Calculated properties

| Crystal | Space group | System | Functional | Remark | Result |
|---|---|---|---|---|---|
| trigonal cesium nitrite | P3121, #152 | K incorporated on the Cs sublattice | DD-RSH-CAM | - | transition level above valence band (+1/0) 2.08 eV; transition level below conduction band (+1/0) 5.62 eV |
| wurtzite aluminum nitride | - | pair made of Ti incorporated on the Al sublattice and Zr incorporated on the Al sublattice | hybrid DFT (HSE06) | - | transition level above valence band (-1/-2) 5.51 eV; transition level below conduction band (-1/-2) 0.09 eV |
| rhombohedral barium arsenate | R-3m, #166 | H interstitial | r²SCAN with HSE06 band edges | - | transition level above valence band (+1/-1) 4.27 eV; transition level below conduction band (+1/-1) 2.01 eV |
| orthorhombic Sr2BN2F | Pnma, #62 | Si incorporated on the B sublattice | r²SCAN with HSE06 band edges | - | transition level above valence band (+1/0) 1.23 eV; transition level below conduction band (+1/0) 2.51 eV; transition level above valence band (0/-1) 1.93 eV; transition level below conduction band (0/-1) 1.82 eV |
| amorphous HfO2 | - | Tl on Hf's site, mean over sites | hybrid DFT (HSE06) | this method failed its lab check; a learned potential made the glass | transition level above valence band (-1/-2) 3.99 eV; transition level below conduction band (-1/-2) 1.63 eV; transition level above valence band (-2/-3) 2.91 eV; transition level below conduction band (-2/-3) 2.70 eV; transition level above valence band (-1/-3) 3.45 eV; transition level below conduction band (-1/-3) 2.17 eV |
| orthorhombic WMoSe4 | Cmm2, #35 | Ni incorporated on the W sublattice | r²SCAN+rVV10 with HSE06 band edges | further charges may be stable | transition level above valence band (+1/0) 0.41 eV; transition level below conduction band (+1/0) 1.08 eV; transition level above valence band (0/-1) 0.44 eV; transition level below conduction band (0/-1) 1.06 eV; transition level above valence band (-1/-3) 1.31 eV; transition level below conduction band (-1/-3) 0.19 eV |
| orthorhombic CaZr2TeO8 | Cmmm, #65 | missing Ca atom | hybrid DFT (HSE06) | further charges may be stable | transition level above valence band (+2/0) 0.74 eV; transition level below conduction band (+2/0) 3.19 eV; transition level above valence band (0/-2) 1.34 eV; transition level below conduction band (0/-2) 2.60 eV |
| orthorhombic Cs3IO5 | Cmcm, #63 | S incorporated on the O sublattice, 8g (0.19, 0.75, 0.25) | DD-RSH-CAM | - | transition level above valence band (+1/0) 3.53 eV; transition level below conduction band (+1/0) 3.03 eV |
| orthorhombic ZnSnP14 | Pnma, #62 | H interstitial | DD-RSH-CAM | - | transition level above valence band (+1/-1) 1.42 eV; transition level below conduction band (+1/-1) 0.46 eV |
| orthorhombic Y2TeSe2 | Immm, #71 | missing Y atom | r²SCAN+rVV10 with HSE06 band edges | - | transition level above valence band (+3/+2) 0.27 eV; transition level below conduction band (+3/+2) 1.87 eV; transition level above valence band (+2/+1) 0.30 eV; transition level below conduction band (+2/+1) 1.84 eV; transition level above valence band (+1/-2) 0.74 eV; transition level below conduction band (+1/-2) 1.40 eV |
| Sr2DyNbO6 | P21/c | Zr on Dy's site | r²SCAN with HSE06 band edges | further charges may be stable; 4f levels left out | transition level above valence band (+1/0) 4.34 eV; transition level below conduction band (+1/0) 0.53 eV |
| Ba2Ga6O11 | Pnnm | O vacancy, site 8h at 0.18 0.55 0.16 | DD-RSH-CAM | further charges may be stable | transition level above valence band (+2/0) 4.13 eV; transition level below conduction band (+2/0) 2.15 eV |
| monoclinic Mg2Ge3O8 | C2/m, #12 | interstitial O | r²SCAN with HSE06 band edges | - | transition level above valence band (+2/0) 1.12 eV; transition level below conduction band (+2/0) 4.19 eV; transition level above valence band (0/-1) 4.01 eV; transition level below conduction band (0/-1) 1.30 eV; transition level above valence band (-1/-2) 4.69 eV; transition level below conduction band (-1/-2) 0.62 eV |
| K2Ag4S3 | C2/m | Sr on Ag's site, site 4i at 0.48 0 0.87 | hybrid DFT (HSE06) | - | transition level above valence band (+1/0) 0.86 eV; transition level below conduction band (+1/0) 0.02 eV |
| PrErH2Cl4 | P-6m2 | interstitial Er | hybrid DFT (HSE06) | further charges may be stable; 4f levels left out | transition level above valence band (+3/+2) 2.97 eV; transition level below conduction band (+3/+2) 2.03 eV; transition level above valence band (+2/+1) 3.92 eV; transition level below conduction band (+2/+1) 1.08 eV |
| HZO | Pc, #7 | pair made of La incorporated on the Zr sublattice and W incorporated on the Hf sublattice, ordered mixed crystal | hybrid DFT (HSE06) | some electrons of La_Zr–W_Hf(-4) may be the host's own | transition level above valence band (-3/-4) 5.16 eV; transition level below conduction band (-3/-4) 0.42 eV |